Crystal; Space group; Method; Result
AgIrTe4; P21/c, #14; r2SCAN; "volume of the unit cell 306.6 Å³; number of atoms in the cell 12"
rock-salt ZrC; Fm-3m; r2SCAN; unit cell volume (8 atoms) 104.6 Å³
NaMnSb; P4/nmm, #129; r2SCAN; "unit cell volume (6 atoms) 148.2 Å³; volume per atom 24.70 Å³"
NaTlCdTe2; C2/m, #12; r²SCAN+rVV10; "cell volume 658.2 Å³; number of formula units Z 4"